Computed values

1. Sr₃Ni₂O₆ (R3̄c), one nickel and one strontium atom with their lattice sites swapped, charge: 0: r2SCAN+U swap energy ΔE_swap for two nearby atoms 3.07 eV